Simulation summary

With HSE06 + spin-orbit coupling, we obtain for free holes in monoclinic barium bismuth oxide in C2/m a Seebeck coefficient (1e+18 cm⁻³ doping, 300 K) of 624 uV/K, a Seebeck coefficient (1e+19 cm⁻³ doping, 300 K) of 425 uV/K, a Seebeck coefficient (1e+20 cm⁻³ doping, 300 K) of 228 uV/K and a Seebeck coefficient (1e+21 cm⁻³ doping, 300 K) of 62 uV/K. Calculations on electrons in Rb5SiO4(OH) in C2/m with HSE06 + spin-orbit coupling yield a Seebeck coefficient (1e+18 cm⁻³ doping, 300 K) of -394 uV/K, a Seebeck coefficient (1e+19 cm⁻³ doping, 300 K) of -204 uV/K and a Seebeck coefficient (1e+20 cm⁻³ doping, 300 K) of -64 uV/K. With r²SCAN + spin-orbit coupling, we obtain for conduction-band electrons in ramsdellite titanium(IV) oxide in Pnma a Seebeck coefficient (1e+18 cm⁻³ doping, 300 K) of -697 uV/K, a Seebeck coefficient (1e+19 cm⁻³ doping, 300 K) of -499 uV/K, a Seebeck coefficient (1e+20 cm⁻³ doping, 300 K) of -303 uV/K and a Seebeck coefficient (1e+21 cm⁻³ doping, 300 K) of -125 uV/K. Calculations on electrons in CdMoTeO6 in P-421m with r²SCAN + spin-orbit coupling yield a Seebeck coefficient (1e+18 cm⁻³ doping, 300 K) of -700 uV/K, a Seebeck coefficient (1e+19 cm⁻³ doping, 300 K) of -502 uV/K, a Seebeck coefficient (1e+20 cm⁻³ doping, 300 K) of -307 uV/K and a Seebeck coefficient (1e+21 cm⁻³ doping, 300 K) of -122 uV/K. With r²SCAN + spin-orbit coupling, we obtain for free holes in monoclinic Cu2P7 in C2/m (remark: The undoped crystal's own electrons and holes change the coefficient by 10 μV/K or more up to 10¹⁸ per cm³ at 900 K, and the second set's often at heavier doping and lower temperature too. Those values hang on the gap, and on giving electrons and holes the same relaxation time. r2SCAN usually makes a gap too narrow) a Seebeck coefficient (1e+18 cm⁻³ doping, 300 K) of 420 uV/K, a Seebeck coefficient (1e+19 cm⁻³ doping, 300 K) of 230 uV/K, a Seebeck coefficient (1e+20 cm⁻³ doping, 300 K) of 83 uV/K and a Seebeck coefficient (1e+21 cm⁻³ doping, 300 K) of 32 uV/K. Calculations on conduction-band electrons in monoclinic ZrTi2Ni2Pd2As4 in Pm with HSE06 + spin-orbit coupling yield a Seebeck coefficient (1e+18 cm⁻³ doping, 300 K) of -3 uV/K, a Seebeck coefficient (1e+19 cm⁻³ doping, 300 K) of -4 uV/K, a Seebeck coefficient (1e+20 cm⁻³ doping, 300 K) of -12 uV/K and a Seebeck coefficient (1e+21 cm⁻³ doping, 300 K) of -34 uV/K. Calculations on holes in Hg2Cd2ZnTe5 in I-4m2 with HSE06 + spin-orbit coupling yield a Seebeck coefficient (1e+18 cm⁻³ doping, 300 K) of 401 uV/K, a Seebeck coefficient (1e+19 cm⁻³ doping, 300 K) of 227 uV/K, a Seebeck coefficient (1e+20 cm⁻³ doping, 300 K) of 91 uV/K and a Seebeck coefficient (1e+21 cm⁻³ doping, 300 K) of 26 uV/K. Calculations on conduction-band electrons in monoclinic Zr2SeS3 in C2/m with r²SCAN + spin-orbit coupling (remark: The undoped crystal's own electrons and holes change the coefficient by 10 μV/K or more up to 10¹⁸ per cm³ at 900 K, and the second set's often at heavier doping and lower temperature too. Those values hang on the gap, and on giving electrons and holes the same relaxation time. r2SCAN usually makes a gap too narrow. HSE06 gives these bands a gap of 1.26 eV) yield a Seebeck coefficient (1e+18 cm⁻³ doping, 300 K) of -536 uV/K, a Seebeck coefficient (1e+19 cm⁻³ doping, 300 K) of -340 uV/K, a Seebeck coefficient (1e+20 cm⁻³ doping, 300 K) of -164 uV/K and a Seebeck coefficient (1e+21 cm⁻³ doping, 300 K) of -45 uV/K. Calculations on holes in Sb2TeS5 in Cmcm with r²SCAN + spin-orbit coupling (remark: The undoped crystal's own electrons and holes change the coefficient by 10 μV/K or more up to 10¹⁹ per cm³ at 600 K and up to 10²⁰ at 900 K, and the second set's often at heavier doping and lower temperature too. Those values, of which some even have their sign reversed, hang on the gap, and on giving electrons and holes the same relaxation time. r2SCAN usually makes a gap too narrow) yield a Seebeck coefficient (1e+18 cm⁻³ doping, 300 K) of 554 uV/K, a Seebeck coefficient (1e+19 cm⁻³ doping, 300 K) of 360 uV/K, a Seebeck coefficient (1e+20 cm⁻³ doping, 300 K) of 186 uV/K and a Seebeck coefficient (1e+21 cm⁻³ doping, 300 K) of 39 uV/K. With HSE06 + spin-orbit coupling, we obtain for free holes in triclinic hafnium titanate in P1 a Seebeck coefficient (1e+18 cm⁻³ doping, 300 K) of 695 uV/K, a Seebeck coefficient (1e+19 cm⁻³ doping, 300 K) of 497 uV/K, a Seebeck coefficient (1e+20 cm⁻³ doping, 300 K) of 302 uV/K and a Seebeck coefficient (1e+21 cm⁻³ doping, 300 K) of 130 uV/K. With r²SCAN + spin-orbit coupling, we obtain for conduction-band electrons in monoclinic SrCa5Se6 in C2/m a Seebeck coefficient (1e+18 cm⁻³ doping, 300 K) of -495 uV/K, a Seebeck coefficient (1e+19 cm⁻³ doping, 300 K) of -299 uV/K, a Seebeck coefficient (1e+20 cm⁻³ doping, 300 K) of -124 uV/K and a Seebeck coefficient (1e+21 cm⁻³ doping, 300 K) of -29 uV/K. Calculations on free holes in wurtzite GeSi with HSE06 + spin-orbit coupling yield a Seebeck coefficient (1e+18 cm⁻³ doping, 300 K) of 339 uV/K, a Seebeck coefficient (1e+19 cm⁻³ doping, 300 K) of 174 uV/K and a Seebeck coefficient (1e+20 cm⁻³ doping, 300 K) of 77 uV/K.